Task: estimate the r2SCAN result for AlPd₂Zr₂ [#15].
Answer: lightness in the CIE L*a*b* color space 77, colour parameter a* 1, CIELAB yellow-blue coordinate b* 9 and chroma C* 9

Task: estimate the r2SCAN result for Ca2Au5Ge2 [P4/mmm].
Answer: lightness in the CIE L*a*b* color space 80, colour parameter a* 1, CIELAB yellow-blue coordinate b* -4 and chroma C* 4

Task: estimate the r2SCAN result for Al₆Cu₅Pd [#65].
Answer: lightness in the CIE L*a*b* color space 86, colour parameter a* 0.00, CIELAB yellow-blue coordinate b* -1 and chroma C* 1

Task: estimate the r2SCAN result for Al₄Mo₃Ge₂ [#5].
Answer: lightness in the CIE L*a*b* color space 71, colour parameter a* 3, CIELAB yellow-blue coordinate b* -2 and chroma C* 4

Task: estimate the r2SCAN result for SnPd₆Ta [#123].
Answer: lightness in the CIE L*a*b* color space 83, colour parameter a* -5, CIELAB yellow-blue coordinate b* 2 and chroma C* 5

Q: What does r2SCAN give for Zr₃YC₂S₂ [#156]?
A: The lightness in the CIE L*a*b* color space is 67, the colour parameter a* is 3, the CIELAB yellow-blue coordinate b* is -1 and the chroma C* is 3.

Task: estimate the r2SCAN result for Pt₂Ca₃Sr₂ [#12].
Answer: lightness in the CIE L*a*b* color space 81, colour parameter a* -6, CIELAB yellow-blue coordinate b* 19 and chroma C* 20

Q: What does r2SCAN give for InAgPdHf [#216]?
A: The lightness in the CIE L*a*b* color space is 70, the colour parameter a* is 7, the CIELAB yellow-blue coordinate b* is 5 and the chroma C* is 9.

Task: estimate the r2SCAN result for ZnIn7 [Fm-3m].
Answer: lightness in the CIE L*a*b* color space 96, colour parameter a* 0.00, CIELAB yellow-blue coordinate b* 0.00 and chroma C* 0.00

Q: What does r2SCAN give for Ba4Au3 [C2/m]?
A: The lightness in the CIE L*a*b* color space is 85, the colour parameter a* is -10, the CIELAB yellow-blue coordinate b* is 16 and the chroma C* is 19.

Q: What does r2SCAN give for AlCoFe₂ [#71]?
A: The lightness in the CIE L*a*b* color space is 76, the colour parameter a* is 0.00, the CIELAB yellow-blue coordinate b* is 0.00 and the chroma C* is 0.00.

Task: estimate the r²SCAN+rVV10 result for Pd₂AgTe₆ [#12].
Answer: lightness in the CIE L*a*b* color space 79, colour parameter a* 0.00, CIELAB yellow-blue coordinate b* 0.00 and chroma C* 0.00